Q: What does r²SCANh give for Mg3Te2Se (Cc)?
A: The cell volume V is 743.5 Å³ and the number of formula units Z is 4.

Q: What does GGA-PBEsol give for PbZnAuCuSe4 (I-4, #82)?
A: The cell volume (16 atoms) is 396.3 Å³ and the volume per atom is 24.77 Å³.

Task: estimate the rev-vdW-DF2 result for PoTeSe (P212121, #19).
Answer: cell volume V (12 atoms) 416.0 Å³ and volume per atom 34.67 Å³

Task: estimate the GGA-PBEsol result for In2Au2O3S3 (C2).
Answer: unit cell volume 350.6 Å³ and number of atoms in the cell 20

Task: estimate the GGA-PBEsol result for BiPbAu (F-43m, #216).
Answer: volume of the conventional unit cell (Z = 4) 333.4 Å³

Q: What does r²SCAN+rVV10 give for Cs9TaAs8I6 (P4)?
A: The unit cell volume is 1050 Å³ and the number of formula units Z is 1.

Task: estimate the r²SCAN result for Hg3S2Te (R3m, #160).
Answer: unit cell volume (hexagonal axes) 523.0 Å³ and number of atoms in the cell 18

Q: What does SevenNet-0 (machine-learned potential) give for VRuSi4 (P4/mmm, #123)?
A: The conventional cell volume is 89.01 Å³ and the number of atoms in the cell is 6.

Q: What does r²SCAN+D3(BJ) give for IrLi2I5Br (Cm, #8)?
A: The cell volume V is 543.7 Å³ and the number of atoms in the cell is 18.

Task: estimate the EAM (force field) result for Co6Pt2Ni (C2/m).
Answer: volume of the conventional unit cell 211.1 Å³, number of formula units Z 2 and volume per atom 11.73 Å³

Task: estimate the GGA-PBEsol result for Ga2InP2Sb (Cm, #8).
Answer: unit cell volume 292.2 Å³ and number of atoms in the cell 12

Q: What does r²SCAN give for ZrWO4 (Pc)?
A: The volume of the conventional unit cell is 132.6 Å³ and the number of formula units Z is 2.

Task: estimate the r²SCAN result for In2Al5As4Bi3 (R3m, #160).
Answer: unit-cell volume (hexagonal axes, 42 atoms) 1185 Å³ and volume per atom 28.22 Å³

Q: What does HSE06 give for LiKF2 (I-42d, #122)?
A: The unit cell volume is 229.4 Å³ and the number of formula units Z is 4.

Task: estimate the MACE-MPA-0 (machine-learned potential) result for V2MoO8 (Cm).
Answer: volume of the unit cell (Z = 2) 315.5 Å³

Q: What does SevenNet-0 (machine-learned potential) give for ZrTeF2 (Pmmn, #59)?
A: The unit-cell volume (8 atoms) is 130.8 Å³ and the volume per atom is 16.35 Å³.

Q: What does MACE-MPA-0 (machine-learned potential) give for Rh4Co4Hg4AlGa3 (P-43m)?
A: The unit cell volume (16 atoms) is 241.0 Å³.

Q: What does SevenNet-l3i5 (machine-learned potential) give for AlScYN3 (P3m1, #156)?
A: The conventional cell volume is 69.43 Å³ and the number of formula units Z is 1.

Q: What does r²SCAN give for V2BeBP (P-6m2)?
A: The volume of the conventional unit cell is 52.15 Å³, the number of formula units Z is 1 and the volume per atom is 10.43 Å³.

Task: estimate the LDA result for SrAg2P2 (I4/mmm).
Answer: unit cell volume 188.0 Å³, number of formula units Z 2 and volume per atom 18.80 Å³

Q: What does r²SCAN+D4 give for BiCl3 (P-1, #2)?
A: The cell volume is 458.4 Å³, the number of atoms in the cell is 16 and the volume per atom is 28.65 Å³.

Task: estimate the GGA-PBE result for CsCl-type RuTi.
Answer: volume of the conventional unit cell (2 atoms) 29.24 Å³

Task: estimate the r²SCAN result for CuMnY (Imma, #74).
Answer: volume of the unit cell (12 atoms) 220.8 Å³

Task: estimate the r²SCAN result for La4As3N (Pm-3m, #221).
Answer: unit-cell volume (8 atoms) 218.8 Å³

Task: estimate the GGA-PBE result for AlGaNAs (P3m1).
Answer: unit-cell volume (Z = 1) 66.34 Å³

Task: estimate the r²SCAN result for TaTlNa2O4 (I-42m, #121).
Answer: unit cell volume (16 atoms) 264.8 Å³ and volume per atom 16.55 Å³

Task: estimate the r²SCAN result for Cd3AuCa4 (Pmm2, #25).
Answer: unit cell volume (Z = 1) 228.1 Å³

Q: What does LDA give for ScLuSi2O7 (C2, #5)?
A: The unit cell volume is 256.9 Å³ and the number of formula units Z is 2.

Task: estimate the r²SCAN result for SnAl2SrSi (P3m1, #156).
Answer: volume of the conventional unit cell (Z = 1) 126.3 Å³

Q: What does r²SCAN+rVV10 give for NbSe (P63/mmc, #194)?
A: The unit-cell volume (4 atoms) is 71.61 Å³.

Task: estimate the GGA-PBEsol result for ZnNi2Mn (R-3m, #166) (remark: not the ground state).
Answer: cell volume V (hexagonal axes) 138.5 Å³, number of formula units Z 3 and volume per atom 11.55 Å³

Q: What does MS1 give for BeSiAs2 (Amm2, #38)?
A: The conventional cell volume is 611.5 Å³ and the number of formula units Z is 8.